Calculated properties

Calculations on monoclinic Mg₃PtBi (space group P2₁/m, monoclinic) with r2SCAN yield a C44 of 25.4 GPa, a C55 of 16.0 GPa, a C66 of 10.0 GPa, a C15 of -3.9 GPa, a C25 of 0.2 GPa and a C35 of 1.6 GPa.